Computed values

C$_{17}$H$_{14}$O$_7$ (P$\bar{1}$)
functional: r2SCAN+rVV10
E above hull: 260 meV atom⁻¹
cohesive energy: 5.16 eV per atom
mass per unit volume: 1.57 g/cm³

K$_2$Pt(NO$_2$)$_4$Cl$_2$ (P2$_1$/c)
functional: DFT (r2SCAN)
E above hull: 29 meV atom⁻¹
cohesive energy: 3.81 eV per atom
mass per unit volume: 3.06 g/cm³
energy of formation including the spin-orbit interaction: -0.761 eV per atom

CsUV$_3$O$_{11}$ (P2$_1$/c)
functional: r2SCAN+rVV10
E above hull: 0.0 meV atom⁻¹
cohesive energy: 6.08 eV per atom
mass per unit volume: 5.04 g/cm³
energy of formation including the spin-orbit interaction: -2.774 eV per atom

MoO$_3$ (P6$_3$/m)
functional: DFT (r2SCAN)
E above hull: 45 meV atom⁻¹
cohesive energy: 5.56 eV per atom
mass per unit volume: 3.88 g/cm³
observed: MoO3 (orthorhombic, Pnma): cohesive energy = 2136 kJ/mol (atomization energy at 0 K); MoO3 (rhombic, Pnma): density = 4.7 g/cm³

TlMgNpCl$_6$ (P$\bar{3}$1c)
functional: r2SCAN+rVV10
E above hull: 87 meV atom⁻¹
cohesive energy: 3.95 eV per atom
mass per unit volume: 4.16 g/cm³
energy of formation including the spin-orbit interaction: -2.019 eV per atom

Ag$_2$Sc$_2$PaS$_6$ (C2/m)
functional: DFT (r2SCAN)
E above hull: 54 meV atom⁻¹
cohesive energy: 4.98 eV per atom
mass per unit volume: 4.86 g/cm³
energy of formation including the spin-orbit interaction: -1.532 eV per atom

Mg$_2$ScPN$_4$ (Pmn2$_1$)
functional: DFT (r2SCAN)
E above hull: 92 meV atom⁻¹
cohesive energy: 5.05 eV per atom
mass per unit volume: 3.20 g/cm³

MoTe$_2$Se$_2$Br (P$\bar{1}$)
functional: r2SCAN+rVV10
E above hull: 45 meV atom⁻¹
cohesive energy: 3.41 eV per atom
mass per unit volume: 5.86 g/cm³
energy of formation including the spin-orbit interaction: -0.418 eV per atom

C$_{18}$H$_{17}$F$_3$N$_2$ (P$\bar{1}$)
functional: r2SCAN+rVV10
E above hull: 277 meV atom⁻¹
cohesive energy: 4.94 eV per atom
mass per unit volume: 1.39 g/cm³

Na$_2$Mn(SeO$_4$)$_2$·2H$_2$O (P2$_1$/c)
functional: r2SCAN+U
E above hull: 1 meV atom⁻¹
mass per unit volume: 3.29 g/cm³
observed: density = 3.25 g/cm³ (pycnometry)

Sr$_2$NiPuO$_6$ (P2$_1$/c)
functional: r2SCAN+U
E above hull: 11 meV atom⁻¹
mass per unit volume: 7.15 g/cm³

Ra2NpAmO6 (Fm-3m)
functional: DFT (r2SCAN)
E above hull: 6 meV atom⁻¹
cohesive energy: 5.86 eV per atom
mass per unit volume: 9.69 g/cm³
energy of formation including the spin-orbit interaction: -3.210 eV per atom

Tl2Zn3RuF12 (R-3m)
functional: DFT (r2SCAN)
E above hull: 45 meV atom⁻¹
cohesive energy: 3.70 eV per atom
mass per unit volume: 5.48 g/cm³
energy of formation including the spin-orbit interaction: -2.262 eV per atom

Y2ZrSe5 (Pnma)
functional: DFT (r2SCAN)
E above hull: 42 meV atom⁻¹
cohesive energy: 5.24 eV per atom
mass per unit volume: 5.87 g/cm³

Tl$_3$BSe$_3$ (P2$_1$/m)
functional: r2SCAN+rVV10
E above hull: 0.0 meV atom⁻¹
cohesive energy: 3.45 eV per atom
mass per unit volume: 7.53 g/cm³
energy of formation including the spin-orbit interaction: -0.322 eV per atom

Dy$_2$S$_2$IBr (Pmm2)
functional: r2SCAN+rVV10
remark: 4f levels left out
E above hull: 5 meV atom⁻¹
mass per unit volume: 5.27 g/cm³
energy of formation including the spin-orbit interaction: -2.177 eV per atom

K$_3$EuSi$_3$O$_8$(OH)$_2$ (Pnma)
functional: DFT (r2SCAN)
E above hull: 0.0 meV atom⁻¹
cohesive energy: 5.31 eV per atom
mass per unit volume: 3.21 g/cm³

KGd(SO$_4$)$_2$ (P$\bar{1}$)
functional: DFT (r2SCAN)
E above hull: 0.0 meV atom⁻¹
cohesive energy: 5.04 eV per atom
mass per unit volume: 3.98 g/cm³

CuSO4 (P-42c)
functional: DFT (r2SCAN)
E above hull: 110 meV atom⁻¹
cohesive energy: 4.14 eV per atom
mass per unit volume: 3.45 g/cm³
observed: CuSO4 (Pnma): cohesive energy = 2385.2 kJ/mol, or 4.1201 eV per atom (298.15 K, atomisation enthalpy at 298 K); CuSO4 (chalcocyanite, Pnma): density = 3.89 g/cm³ (calculated from the cell, X-ray cell)

NaEuMo$_2$O$_8$ (I$\bar{4}$)
functional: DFT (r2SCAN)
E above hull: 0.0 meV atom⁻¹
cohesive energy: 5.58 eV per atom
mass per unit volume: 5.29 g/cm³

RbAcSiSe$_4$ (P2$_1$/m)
functional: r2SCAN+rVV10
E above hull: 0.0 meV atom⁻¹
cohesive energy: 4.43 eV per atom
mass per unit volume: 5.07 g/cm³
energy of formation including the spin-orbit interaction: -1.529 eV per atom

BaP$_3$ (C2/m)
functional: r2SCAN+rVV10
E above hull: 0.0 meV atom⁻¹
cohesive energy: 4.07 eV per atom
mass per unit volume: 3.89 g/cm³

C$_8$H$_{12}$Li$_2$N$_2$O$_{13}$ (P2$_1$/m)
functional: r2SCAN+rVV10
E above hull: 116 meV atom⁻¹
cohesive energy: 4.77 eV per atom
mass per unit volume: 1.85 g/cm³

Cs4NdPm3Se8 (R-3m)
functional: r2SCAN+rVV10
E above hull: 1 meV atom⁻¹
mass per unit volume: 5.35 g/cm³

C$_6$H$_9$N$_3$S (P$\bar{1}$)
functional: r2SCAN+rVV10
E above hull: 179 meV atom⁻¹
cohesive energy: 4.53 eV per atom
mass per unit volume: 1.46 g/cm³

Rb$_3$LaCe$_2$Te$_6$ (C2/m)
functional: r2SCAN+rVV10
E above hull: 0.0 meV atom⁻¹
cohesive energy: 4.23 eV per atom
mass per unit volume: 4.99 g/cm³
energy of formation including the spin-orbit interaction: -1.684 eV per atom

HgThCl$_6$ (R$\bar{3}$)
functional: r2SCAN+rVV10
E above hull: 82 meV atom⁻¹
cohesive energy: 3.72 eV per atom
mass per unit volume: 4.78 g/cm³
energy of formation including the spin-orbit interaction: -1.847 eV per atom

KPu$_2$I$_6$ (P$\bar{3}$1m)
functional: r2SCAN+U
E above hull: 0.0 meV atom⁻¹
mass per unit volume: 4.90 g/cm³

CuCo2FeCr8S16 (R3m)
functional: DFT (r2SCAN)
E above hull: 4 meV atom⁻¹
cohesive energy: 4.26 eV per atom
mass per unit volume: 3.98 g/cm³

Gd₂S₅U (Pnma)
functional: DFT (r2SCAN)
E above hull: 0.0 meV atom⁻¹
cohesive energy: 5.69 eV per atom
mass per unit volume: 6.74 g/cm³
energy of formation including the spin-orbit interaction: -2.160 eV per atom

C$_{14}$H$_{18}$Cl$_4$MoN$_2$ (C2/m)
functional: r2SCAN+rVV10
E above hull: 139 meV atom⁻¹
cohesive energy: 4.63 eV per atom
mass per unit volume: 1.84 g/cm³

CsTl$_5$Br$_6$ (C2/m)
functional: r2SCAN+rVV10
E above hull: 41 meV atom⁻¹
cohesive energy: 2.88 eV per atom
mass per unit volume: 6.02 g/cm³
energy of formation including the spin-orbit interaction: -1.026 eV per atom